First-principles data

| crystal | space group | case | functional | remark | result |
|---|---|---|---|---|---|
| BaNi3 | R-3m | (11-20) surface, 10.2 Å film | GGA-PBEsol | - | work function φ 3.2 eV |
| NbW2MoSe8 | P3m1 | - | r²SCAN+rVV10 | - | V/N 21 Å³ per atom |
| CH3N3O2Se | #2 | +1.6% biaxial strain in the (010) plane | r²SCAN+D3(BJ) | - | hole conductivity effective mass (directional harmonic mean) 3.766 m_0; E_strained − E_unstrained 0.401 meV/atom; mean in-plane normal stress in the tension-positive convention 0.348 GPa |
| SnGaAgTe4 | #82 | - | r²SCAN+rVV10 shifted to the HSE06 gap | - | n⊥c (λ = 589 nm) 4.25; RI at 589 nm (along c) 4.22 |
| BeHgS2 | #8 | - | GGA-PBEsol | - | V/N 19 Å³ per atom |
| baddeleyite-type HfO2 | - | S-for-O substitution next to a Sn-for-Hf substitution | r²SCAN | the host may rearrange around S_O–Sn_Hf(+6); S_O–Sn_Hf(+6) may not be converged; the host may rearrange around S_O(+6); S_O(+6) may not be converged; a level of S_O–Sn_Hf may be missing | E_bind (energy cost of separating the pair) for (S(O)–Sn(Hf))^{6+} from S(O)^{6+} + Sn(Hf)^{0} 0.25 eV |
| C18H12N2O2 | #2 | - | r²SCAN+rVV10 shifted to the HSE06 gap | - | calculated energy difference ΔE (absorption onset minus band gap) 0.01 eV; optical absorption edge at 10 μm⁻¹ (direct transitions only) 1.87 eV; maximum theoretical PV efficiency for a 0.5-micrometer-thick absorber (direct absorption only) 18.5 % |
| ordered PdIn0.5Ga0.5 | #194 | - | r²SCAN | - | distance between the nearest palladium and gallium atoms 2.55 Å; distance between the nearest palladium and indium atoms 2.81 Å |